DFT results

trigonal Al2NbTi3 in P-3m1, no. 164 was studied in r2SCAN, where its magnetic moment equals 0.11 μB/formula unit.
Within r2SCAN, MgZnTe2 in I-42d is found to have a magnetic moment of 0.00 μB/formula unit.
rhombohedral OsRbF6 in R-3m, no. 166 was studied in LDA (remark: other calculations of this phase find no net moment), where its magnetic moment equals 3.00 μB/formula unit.
orthorhombic Pd5Fe4Lu6 in Cmmm, no. 65 was studied in r2SCAN (remark: the magnetic order is undecided), where its magnetic moment equals 0.00 μB/formula unit.
TbTl3 in Pm-3m was studied in PBEsol+SOC (remark: not the ground state), where its magnetic moment equals 5.73 μB/formula unit.
Within r2SCAN, monoclinic Rh2O3 in C2/m, no. 12 is found to have a magnetic moment of 0.00 μB/formula unit.
tetragonal V2BiYO8 in I-4, no. 82 was studied in r2SCAN, where its magnetic moment equals 0.00 μB/formula unit.
rhombohedral AlCoMo4Ti2 in R-3m, no. 166 was studied in r2SCAN, where its magnetic moment equals 0.00 μB/formula unit.